Zn4GaAl (space group P-6m2)
functional: r²SCAN
formation energy per atom: 0.09 eV/atom

Sr2Sn3Bi3 (space group No. 189)
functional: r2SCAN+rVV10
ε″ (interband, 0.5 eV): 14
ε″ (interband, 0.75 eV): 13
ε″ (interband, 1 eV): 12
ε″ (interband, 1.25 eV): 17
ε″ (interband, 1.5 eV): 23
ε″ (interband, 2 eV): 27

ordered Sn0.5Ge0.5 (space group No. 53), uniaxial strain ε = -1% along [010]
functional: r²SCAN
longest Sn bond length in the first coordination shell: 2.811 angstrom
mean lateral strain ε_lat: 0.233 %

Zn2SnSiP4 (space group I-4)
functional: HSE
calculated energy band gap: 1.94 eV